Q: What does r2SCAN+rVV10 give for PbLa2Br8 (No. 12)?
A: The ⟨V_Bader⟩(Pb) is 25.2 Å^3, the ⟨V_Bader⟩(La) is 21.4 Å^3 and the ⟨V_Bader⟩(Br) is 36.1 Å^3.

Q: What does DFT (r2SCAN) give for Cr2FeAl (F-43m)?
A: The ⟨V_Bader⟩(Cr) is 12.8 Å^3, the ⟨V_Bader⟩(Fe) is 16.1 Å^3 and the ⟨V_Bader⟩(Al) is 8.8 Å^3.

Task: estimate the DFT (r2SCAN) result for HfTiPd (No. 123).
Answer: ⟨V_Bader⟩(Hf) 18.7 Å^3, ⟨V_Bader⟩(Ti) 12.3 Å^3 and ⟨V_Bader⟩(Pd) 21.9 Å^3

Q: What does DFT (r2SCAN) give for CaY7 (No. 225)?
A: The ⟨V_Bader⟩(Ca) is 18.1 Å^3 and the ⟨V_Bader⟩(Y) is 36.2 Å^3.